Calculated properties

Within r²SCAN+U shifted to the HSE06 gap, triclinic MnCrV4O12 [P1, triclinic] is found to have a calculated blueshift of the absorption onset from the bandgap of 0.07 eV, a lowest photon energy with direct absorption coefficient α_dir ≥ 10 μm⁻¹ of 2.55 eV, a linear absorption coefficient (direct transitions, 589 nm) of 2.1 per μm and a η_max of an ideal 0.5 μm thick solar cell (direct transitions only) of 28.7 %.
monoclinic Ba3SnMo4O16 [C2, monoclinic] was studied in r2SCAN, where its magnetic moment equals 0.0 Bohr magnetons per atom.
CoAl12 [Im-3] was studied in r2SCAN, where its g(EF) equals 0.40 per eV per atom.
Within PBEsol+DMFT, hexagonal NbSe [P-6m2, hexagonal] is found to have a largest local d moment surviving at long times in the paramagnet of 0.137 μ_B, a maximum instantaneous local moment of a d shell of 1.753 μ_B and a m*/m_band of 1.147.